Computed values

- RuNiTa2 (I4/mmm): r2SCAN meta-GGA R(450 nm) 58 %, R(550 nm) 60 %, R(633 nm) 60 %, R(650 nm) 59 %
- AgZn15Sn16Sb32 (P-4): GGA-PBEsol heat of formation 0.00 eV per atom
- cubic double perovskite InSr2SbO6: r2SCAN meta-GGA nearest-neighbour Sb–O distance 1.96 Å, nearest-neighbour In–O distance 2.11 Å, nearest-neighbour Sr–O distance 2.88 Å
- terbium thiophosphate (TbPS4) (I41/acd): r2SCAN meta-GGA Bader volume averaged over Tb sites 16.5 Å³, Bader volume averaged over P sites 9.9 Å³, Bader volume averaged over S sites 27.9 Å³